Simulation summary

Ca2Sc4Bi3O2 (I4/mmm) / r2SCAN / states at the Fermi level: 0.33 per eV per atom
largely disordered Hf3Ir on amorphous ZrO2 with 2 O/nm² between them / r2SCAN (remark: a learned potential made the glass; this method failed its lab check) / effective work function: 3.580 eV
Np3CmO8 (P-1) / r2SCAN+U / sizes of spin moments (with spin-orbit coupling, Cm): 6.22 μB / net spin moment (with spin-orbit coupling): 14.48 μB per formula unit
AcSeCl (Pnma) / HSE06 / computed band gap: 2.50 eV
C15H16O2S2 (P-1) / r2SCAN+rVV10 / energy above hull: 165 meV/atom / cohesive energy: 4.84 eV/atom / density: 1.47 g/cm³
YbCdGe (P-62m) / r2SCAN + SOC (remark: The undoped crystal's own electrons and holes change the coefficient by 10 μV/K or more up to 10²¹ per cm³ at 300 K, up to 10²¹ at 600 K and up to 10²¹ at 900 K, and the second set's often at heavier doping and lower temperature too. Those values, of which some even have their sign reversed, hang on the overlap, and on giving electrons and holes the same relaxation time. r2SCAN can close a real gap) / undoped Seebeck coefficient (a, 300 K): -128 μV/K / undoped Seebeck coefficient (a, 600 K): -138 μV/K / undoped Seebeck coefficient (a, 900 K): -107 μV/K / undoped Seebeck coefficient (c, 300 K): -90 μV/K / undoped Seebeck coefficient (c, 600 K): -117 μV/K / undoped Seebeck coefficient (c, 900 K): -93 μV/K
Sc2W4Ge3C3 (C2/c) / r2SCAN / computed band gap: 0.00 eV
K4Cu2Te2S (Pbcn), (111) surface / r2SCAN / surface energy: 0.22 J/m2